DFT results

- AlN, Si atom occupying an Al lattice site neighboring a Mg atom occupying an Al lattice site: HSE06 (remark: shallow levels aren't counted) highest stable q 1 e, min. stable charge state 0 e
- OZn, Cu atom occupying a Zn lattice site neighboring a Cl atom occupying an O lattice site: HSE06 (remark: shallow levels aren't counted) highest stable q 1 e, min. stable charge state 0 e
- GaN, P atom occupying a N lattice site neighboring a C atom occupying a Ga lattice site: HSE06 (remark: C_Ga–P_N(+5) may not be converged; C_Ga–P_N can rearrange into a lower defect; shallow levels aren't counted) highest stable q 5 e
- bixbyite In2O3 in Ia-3, F on O's site next to a vacancy of O: HSE06 (remark: shallow levels aren't counted) highest stable q 3 e, min. stable charge state 1 e
- α-quartz SiO2 in P3221, interstitial H next to interstitial H: HSE06 (remark: H_i–H_i(+2) is lower with its parts further apart; shallow levels aren't counted) highest stable q 2 e
- hexagonal La2O3 in P-3m1, N on O's site next to a vacancy of La: HSE06 (remark: N_O–v_La(+4) may not be converged; shallow levels aren't counted) highest stable q 4 e
- rutile O₂Ti in P4₂/mnm, Ti monovacancy neighboring a F atom occupying an O lattice site: HSE06 (remark: sensitive to the host's soft mode; F_O–v_Ti(+2) can rearrange into a lower defect; the host may rearrange around F_O–v_Ti(+2); a lower state of F_O–v_Ti(+2) may be missing; F_O–v_Ti can rearrange into a lower defect; shallow levels aren't counted) highest stable q 2 e
- HfZrO4 in Pc, Y on Hf's site next to interstitial H, an ordered alloy: HSE06 (remark: shallow levels aren't counted) highest stable q 1 e, min. stable charge state -2 e
- theta-Al₂O₃ in C2/m, N atom occupying an O lattice site neighboring a N atom occupying an O lattice site: HSE06 (remark: shallow levels aren't counted) highest stable q 3 e, min. stable charge state -2 e
- hexagonal BN, Mg atom occupying a B lattice site neighboring a C atom occupying a B lattice site: HSE06 (remark: shallow levels aren't counted) highest stable q 1 e